First-principles data

[PBEsol with the coupling to phonons] CoLaSi2 [Cmcm, orthorhombic]: Sommerfeld coefficient = 7.79 mJ/(mol K²)
[r2SCAN+rVV10] LiSbS2 [Fdd2, orthorhombic]: electron effective mass for density of states calculations = 1.12 m_0, lightest principal electron mass = 0.19 m_0, largest principal value of the conduction-band effective mass tensor = 1.99 m_0, splitting between the lowest and next conduction bands at the conduction band minimum = 0.01 eV, density of states effective mass of holes m_dh = 0.26 m_0, effective hole mass m_h* along the direction of smallest mass = 0.11 m_0
[r2SCAN+rVV10] Al2AgPSe2 [I-4m2, tetragonal]: magnetic moment per atom = 0.00 Bohr magnetons per atom
[DFT (PBE)] Cr2VO3Cl3 [Pmmn]: formation energy from the elements = -1.67 eV atom⁻¹
[PBE+D3(BJ)] TaS2 [R-3m], sheet, 5 layers: cleaving energy = 0.56 J m-2
[rev-vdW-DF2] Sn2SI2 [R-3m]: magnetic moment per atom = 0.00 Bohr magnetons per atom
[r2SCAN+rVV10] La2NiVO6 [P63/mmc]: mass per unit volume = 6.52 g cm⁻³, cohesive energy = 6.16 eV atom⁻¹
[r2SCAN+rVV10] CaSiH [Cmcm, orthorhombic]: plasma energy (minimum over polarisation directions) = 3.40 eV, total solar absorptance of a smooth, flat surface = 61 %, plasmonic quality factor −ε_1/ε_2 at 633 nm = 0.00, reflectance at 633 nm = 13 %
[r2SCAN meta-GGA] L12 Pb3Na: formation energy from the elements = -0.16 eV atom⁻¹
[r2SCAN meta-GGA] Mn3K2S4 [Cm, monoclinic]: calculated lowest direct bandgap = 2.00 eV
[r2SCAN meta-GGA] Au2MgO4 [P2/m, monoclinic]: magnetic moment per atom = 0.00 Bohr magnetons per atom
[r2SCAN meta-GGA] BePbF4 [I41/a, tetragonal]: formation energy from the elements = -3.05 eV atom⁻¹
[r2SCAN meta-GGA] MgHo2Ge2 [P4/mbm, tetragonal], element: Mg: mean screening shift of the Mg 2p3/2 core level = 0.34 eV
[DFT (PBE)] Nb6SiB3 [Amm2, orthorhombic]: magnetic moment per atom = 0.00 Bohr magnetons per atom
[PET-OMat-S (machine-learned potential)] WTi [Cmmm, orthorhombic], +2% biaxial strain parallel to (001): mean atomic volume = 16.4 Å³/atom
[DFT-LDA] TiGePTe2 [R3m], sheet, 2 layers: cleaving energy = 0.39 J m-2
[DFT (PBEsol)] AlCu2Pt [Fm-3m, cubic]: mean atomic volume = 13.0 Å³/atom
[r2SCAN+rVV10] Ho3ScS6 [R3]: mass per unit volume = 5.13 g cm⁻³
[r2SCAN+rVV10] Zr2CO2 [P-3m1, trigonal]: calculated lowest direct bandgap = 1.83 eV
[r2SCAN, static, by perturbation theory] SrRuCdH6 [F-43m]: static powder d_eff = 14.24 pm/V, static SHG d_max (parallel polarizations) = 19.46 pm/V
[DFT (PBEsol)] Ti4CoTe4 [I4/m, tetragonal]: mass per unit volume = 6.94 g cm⁻³, DOS(E_F) = 0.80 per eV per atom
[r2SCAN meta-GGA] LaTiTaO6 [Pna21]: mean atomic volume = 12.6 Å³/atom
[r2SCAN+rVV10] CdMgTe2 [I-42d, tetragonal]: formation energy from the elements = -0.77 eV atom⁻¹
[r2SCAN meta-GGA] AlZnSc [Cmcm, orthorhombic]: mass per unit volume = 4.42 g cm⁻³, cohesive energy = 3.50 eV atom⁻¹, DOS(E_F) = 0.69 per eV per atom
[DD-RSH-CAM with spin-orbit coupling] LuKP2S6 [P312, trigonal]: calculated band-gap energy = 4.99 eV
[r2SCAN+rVV10] ZrAsS [P4/nmm, tetragonal]: mass per unit volume = 6.03 g cm⁻³, cohesive energy = 5.36 eV atom⁻¹, DOS(E_F) = 0.40 per eV per atom
[DFT (PBE)] zinc-blende GaP [F-43m], at 4 GPa: average electron effective mass = 0.31 m_0 [experimental value: GaP (F-43m): electron mass 0.25 m_e (n-type, cyclotron mass, B along [100], pulsed-field cyclotron resonance)]
[r2SCAN meta-GGA] AgTi2(AsO4)3 [R-3c]: mass per unit volume = 4.01 g cm⁻³, signed distance to the hull of all other phases (positive above) = -12 meV per atom, cohesive energy = 4.95 eV atom⁻¹
[r2SCAN meta-GGA] TaZr3C4 [Pm-3m, cubic]: calculated band-gap energy = 0.00 eV
[SCAN] CaAl2Si2-type BaMg2As2 [P-3m1] (remark: doubtful: it includes the strain energy of another functional's geometry): formation energy from the elements = -1.11 eV atom⁻¹
[DFT (PBEsol)] CaP6 [Pm-3m, cubic]: mean atomic volume = 25.8 Å³/atom
[r2SCAN meta-GGA] MoNi3Sr3Na9F24 [P1, triclinic]: formation energy from the elements = -3.05 eV atom⁻¹